Computed values

Within r²SCAN+U, trigonal Fe$_2$CeBa$_3$O$_8$ (P$\bar{3}$m1, no. 164) is found to have an average on-site plus induced spin moment μ$_s$ per Fe of 5 μB. trigonal GaZn$_2$Au$_2$Y (P$\bar{3}$m1, no. 164) was studied in DFT-r2SCAN, where its unscreened plasma energy of the conduction electrons equals 5.87 eV, its smallest principal value of unscreened ħω_p equals 5.64 eV, its lowest plasmon excitation energy equals 12.65 eV, its quasi-static Q$_{LSPR}$ (−ε$_1$/ε$_2$) at 633 nm equals 0.64, its solar absorptance α$_s$ (opaque) equals 27 % and its visible light transmittance of a 10 nm film equals 21 %. Within DFT-r2SCAN, crystalline NbAlN$_2$/amorphous ZrO$_2$, with 7 O/nm² at the interface (remark: a learned potential made the glass) is found to have a workfunction of the detached gate metal of 5.960 eV. orthorhombic Sn$_3$TeS$_2$ (Immm, no. 71) was studied in r²SCAN+rVV10, where its Sn 5s contribution to N(E$_F$) in states per eV per Sn atom equals 0.007, its Sn 5p contribution to N(E$_F$) in states per eV per Sn atom equals 0.030, its Te 5s contribution to N(E$_F$) in states per eV per Te atom equals 0.005, its Te 5p contribution to N(E$_F$) in states per eV per Te atom equals 0.022 and its S 3p contribution to N(E$_F$) in states per eV per S atom equals 0.009. Holes in monoclinic ordered Hg$_{0.5}$Cd$_{0.5}$Te (Cm, no. 8) was studied in r²SCAN+SOC (remark: The undoped crystal's own electrons and holes change the coefficient by 10 μV/K or more up to 10¹⁸ per cm³ at 300 K, up to 10¹⁹ at 600 K and up to 10²⁰ at 900 K, and the second set's often at heavier doping and lower temperature too. Those values, of which some even have their sign reversed, hang on the gap, and on giving electrons and holes the same relaxation time. r2SCAN usually makes a gap too narrow. HSE06 gives these bands a gap of 0.45 eV), where its S (600 K, doping 1e+18 cm⁻³) equals -85 μV K⁻¹, its S (600 K, doping 1e+19 cm⁻³) equals 228 μV K⁻¹, its S (600 K, doping 1e+20 cm⁻³) equals 172 μV K⁻¹ and its S (600 K, doping 1e+21 cm⁻³) equals 53 μV K⁻¹. Within PBEsol+DMFT, a Se atom occupying a S lattice site ($\mathrm{Se_{S}}$) (4-fold site) in hexagonal Ni$_2$Ta$_9$S$_6$ (P$\bar{6}$2m, no. 189) (Se doping level: 16.7%) is found to have a largest local d moment surviving at long times in the paramagnet of 0.058 μB and a maximum short-time (τ = 0) d-shell moment of 1.091 μB. Within r²SCAN+U, trigonal MnNiSbO$_6$ (P$\bar{3}$1c, no. 163) is found to have an avg. Bader charge (Ni) of 1.47 e, an avg. Bader charge (Mn) of 2.02 e, an avg. Bader charge (Sb) of 3.06 e and an avg. Bader charge (O) of -1.09 e. Within DFT-PBEsol, Zn substituting for Co in D019 MoCo3 (P63/mmc) (1 in 18) is found to have a substitutional energy of 0.62 eV. Within DFT-r2SCAN, a (100)-oriented surface of monoclinic Fe$_2$La$_2$Si$_2$C (C2/m, no. 12) (top layer a half-occupied layer of C, then La) is found to have a tensile surface stress τ averaged over in-plane directions of 0.4 N/m. Within DFT-r2SCAN, SnGe2Si (I-42d) (at 600 K) is found to have a median mean free path of heat carriers of 190 nm, a median phonon group velocity (heat-carrying modes) of 2.5 km s⁻¹ and a median phonon lifetime (heat-carrying modes) of 61 ps. Within DFT-r2SCAN, triclinic W$_{16}$HfSc$_{15}$N$_{48}$ (P1, no. 1) is found to have a ρ$_{calc}$ of 8.00 g/cm3, a cohesive energy of 6.40 eV per atom and a DOS at E$_F$ of 0.15 per eV per atom. trigonal Sn$_3$SeTe$_2$ (P$\bar{3}$m1, no. 164) ([0001] axis strained by +1%, remaining dimensions unchanged) was studied in DFT (LDA), where its calculated energy band gap equals 0.00 eV. Within optB88-vdW, hexagonal Al$_3$Cu$_3$Pt$_2$ (P$\bar{6}$2m, no. 189) (same cell size and shape as Ni$_2$Cu$_3$Al$_3$) is found to have a density of electronic states g(E) within roughly 0.2 eV on either side of the Fermi level of 0.255 states/eV per atom. Within r²SCAN+U, rhombohedral Ni$_2$SrTeO$_6$ (R3, no. 146) is found to have a distance to the convex hull of 107 meV per atom, a ρ$_{calc}$ of 6.10 g/cm3 and an energy of formation including the spin-orbit interaction of -1.637 eV per atom. Within DFT-HSE06, orthorhombic CuLaBaS$_2$Se (Cmcm, no. 63) is found to have a volume per atom of 26.8 Å³/atom. tetragonal CuPd$_2$Sc$_3$ (P4/mmm, no. 123) was studied in DFT-r2SCAN, where its formation energy per atom equals -0.70 eV per atom.